First-principles data

We ran PET-OMat-S+D3(BJ) (machine-learned potential) on ordered Ga0.4Al0.6As (No. 160) and found that its enthalpy of formation is -0.36 eV per atom.
We ran r²SCAN on AgCuGaF6 (No. 15) and found that its distance between the nearest gallium and fluorine atoms is 1.85 angstrom, its distance between the nearest copper and fluorine atoms is 1.93 angstrom and its distance between the nearest silver and fluorine atoms is 2.37 angstrom.